Calculated properties

compound	space group	theory	result
SmRuGe	Pnma	DFT-r2SCAN	Sm 5d orbital occupancy per atom 2.2; DOS-weighted average of E − E_F over occupied Sm 5d states -2.21 eV; Ru 4d orbital occupancy per atom 7.4; DOS-weighted average of E − E_F over occupied Ru 4d states -2.00 eV; Ge 4s orbital occupancy per atom 1.3; DOS-weighted average of E − E_F over occupied Ge 4s states -8.95 eV
Ba6SnGe2	Immm	DFT-r2SCAN	Ge 4s orbital occupancy per atom 1.7; occupied Ge 4s band centre relative to the VBM -7.24 eV; Ge 4p orbital occupancy per atom 4.0; occupied Ge 4p band centre relative to the VBM -1.08 eV
Ti4Pt5Zn	P4/mmm	DFT-r2SCAN	Ti 3d orbital occupancy per atom 2.9; DOS-weighted average of E − E_F over occupied Ti 3d states -2.23 eV; Pt 5d orbital occupancy per atom 9.0; DOS-weighted average of E − E_F over occupied Pt 5d states -4.10 eV; Zn 3d orbital occupancy per atom 10; DOS-weighted average of E − E_F over occupied Zn 3d states -7.56 eV
monoclinic AlZn3Ba2	Cm, no. 8	DFT-r2SCAN	Ba 5p orbital occupancy per atom 6.0; DOS-weighted average of E − E_F over occupied Ba 5p states -14.05 eV; Zn 3d orbital occupancy per atom 10; DOS-weighted average of E − E_F over occupied Zn 3d states -7.28 eV; Al 3p orbital occupancy per atom 3.5; DOS-weighted average of E − E_F over occupied Al 3p states -1.78 eV
monoclinic Na2SnCO7S	P2_1/m, no. 11	DFT-r2SCAN	Sn 5s orbital occupancy per atom 1.8; occupied Sn 5s band centre relative to the VBM -3.50 eV; Sn 5p orbital occupancy per atom 1.1; occupied Sn 5p band centre relative to the VBM -3.74 eV; C 2p orbital occupancy per atom 1.4; occupied C 2p band centre relative to the VBM -6.46 eV
C7H17Br2MnNO4	P21	r2SCAN+rVV10	C 2p orbital occupancy per atom 2.7; occupied C 2p band centre relative to the VBM -6.11 eV; O 2p orbital occupancy per atom 4.6; occupied O 2p band centre relative to the VBM -5.10 eV; Br 4p orbital occupancy per atom 5.7; occupied Br 4p band centre relative to the VBM -1.89 eV
orthorhombic SnZnMg2F8	Cmmm, no. 65	DFT-r2SCAN	F 2p orbital occupancy per atom 5.8; occupied F 2p band centre relative to the VBM -4.73 eV
monoclinic ErI3O9	P2_1/c, no. 14	DFT-r2SCAN	Er 5d orbital occupancy per atom 1.2; occupied Er 5d band centre relative to the VBM -3.20 eV; I 5p orbital occupancy per atom 2.2; occupied I 5p band centre relative to the VBM -4.90 eV; O 2p orbital occupancy per atom 4.9; occupied O 2p band centre relative to the VBM -2.13 eV
hexagonal Sn2FeZr3Hf3	P-62m, no. 189	DFT-r2SCAN	Hf 5d orbital occupancy per atom 3.0; DOS-weighted average of E − E_F over occupied Hf 5d states -1.67 eV; Zr 4d orbital occupancy per atom 3.1; DOS-weighted average of E − E_F over occupied Zr 4d states -1.55 eV; Fe 3d orbital occupancy per atom 6.8; DOS-weighted average of E − E_F over occupied Fe 3d states -2.15 eV
scheelite lithium lutetium fluoride	-	DFT-r2SCAN	Lu 5d orbital occupancy per atom 0.9; occupied Lu 5d band centre relative to the VBM -2.85 eV; Lu 4f orbital occupancy per atom 14; occupied Lu 4f band centre relative to the VBM -0.25 eV; F 2p orbital occupancy per atom 5.6; occupied F 2p band centre relative to the VBM -2.00 eV
tetragonal Ru2Cs3OCl10	I4/mmm, no. 139	r2SCAN+rVV10	Cl 3p orbital occupancy per atom 5.4; DOS-weighted average of E − E_F over occupied Cl 3p states -2.39 eV
Mn2AsTe2	R-3m	r2SCAN+rVV10	Te 5s orbital occupancy per atom 1.9; DOS-weighted average of E − E_F over occupied Te 5s states -11.23 eV; Te 5p orbital occupancy per atom 4.4; DOS-weighted average of E − E_F over occupied Te 5p states -2.80 eV
monoclinic ScCa2SbO6	P2_1/m, no. 11	DFT-r2SCAN	O 2p orbital occupancy per atom 5.2; occupied O 2p band centre relative to the VBM -1.97 eV
tetragonal Sn4Cu3PdSr2	P-4m2, no. 115	DFT-r2SCAN	Pd 4d orbital occupancy per atom 9.4; DOS-weighted average of E − E_F over occupied Pd 4d states -3.25 eV; Cu 3d orbital occupancy per atom 9.8; DOS-weighted average of E − E_F over occupied Cu 3d states -3.19 eV; Sn 5s orbital occupancy per atom 1.6; DOS-weighted average of E − E_F over occupied Sn 5s states -7.40 eV
tetragonal Zn2Pt9Zr	P4/mmm, no. 123	DFT-r2SCAN	Zr 4d orbital occupancy per atom 3.0; DOS-weighted average of E − E_F over occupied Zr 4d states -3.67 eV; Pt 5d orbital occupancy per atom 9.0; DOS-weighted average of E − E_F over occupied Pt 5d states -3.39 eV; Zn 3d orbital occupancy per atom 10; DOS-weighted average of E − E_F over occupied Zn 3d states -7.02 eV
GdRh3Si2	P6/mmm	DFT-r2SCAN	Si 3p orbital occupancy per atom 2.7; DOS-weighted average of E − E_F over occupied Si 3p states -4.34 eV
tetragonal Pt3Sr5	P4/ncc, no. 130	DFT-r2SCAN	Pt 5d orbital occupancy per atom 9.6; DOS-weighted average of E − E_F over occupied Pt 5d states -2.60 eV
monoclinic Bi3Co	P2_1/c, no. 14	r2SCAN+rVV10	Co 3d orbital occupancy per atom 8.0; DOS-weighted average of E − E_F over occupied Co 3d states -1.70 eV; Bi 6s orbital occupancy per atom 1.9; DOS-weighted average of E − E_F over occupied Bi 6s states -11.01 eV; Bi 6p orbital occupancy per atom 3.1; DOS-weighted average of E − E_F over occupied Bi 6p states -3.09 eV
K2Zn(NH2)4	P21/c	DFT-r2SCAN	H 1s orbital occupancy per atom 0.4; occupied H 1s band centre relative to the VBM -5.94 eV
Sr2Mg3AlSn4	P-4m2	DFT-r2SCAN	Al 3p orbital occupancy per atom 2.2; DOS-weighted average of E − E_F over occupied Al 3p states -3.95 eV; Sn 5s orbital occupancy per atom 1.6; DOS-weighted average of E − E_F over occupied Sn 5s states -7.61 eV; Sn 5p orbital occupancy per atom 3.8; DOS-weighted average of E − E_F over occupied Sn 5p states -2.58 eV
YTiTaIr2	I-4m2	DFT-r2SCAN	Y 4d orbital occupancy per atom 1.9; DOS-weighted average of E − E_F over occupied Y 4d states -2.38 eV; Ti 3d orbital occupancy per atom 2.8; DOS-weighted average of E − E_F over occupied Ti 3d states -2.34 eV; Ta 5d orbital occupancy per atom 4.0; DOS-weighted average of E − E_F over occupied Ta 5d states -2.83 eV
orthorhombic ZnY3S2	Immm, no. 71	DFT-r2SCAN	Y 4d orbital occupancy per atom 2.3; DOS-weighted average of E − E_F over occupied Y 4d states -2.46 eV; Zn 3d orbital occupancy per atom 9.9; DOS-weighted average of E − E_F over occupied Zn 3d states -7.14 eV; S 3p orbital occupancy per atom 4.7; DOS-weighted average of E − E_F over occupied S 3p states -4.70 eV
monoclinic InCuSr	C2/m, no. 12	DFT-r2SCAN	Cu 3d orbital occupancy per atom 9.8; DOS-weighted average of E − E_F over occupied Cu 3d states -2.89 eV; In 5s orbital occupancy per atom 1.5; DOS-weighted average of E − E_F over occupied In 5s states -5.24 eV; In 5p orbital occupancy per atom 2.7; DOS-weighted average of E − E_F over occupied In 5p states -2.07 eV
hexagonal Nb5Si3B	P6_3/mcm, no. 193	DFT-r2SCAN	Nb 4d orbital occupancy per atom 4.3; DOS-weighted average of E − E_F over occupied Nb 4d states -2.98 eV; Si 3p orbital occupancy per atom 2.8; DOS-weighted average of E − E_F over occupied Si 3p states -3.75 eV; B 2p orbital occupancy per atom 2.3; DOS-weighted average of E − E_F over occupied B 2p states -3.57 eV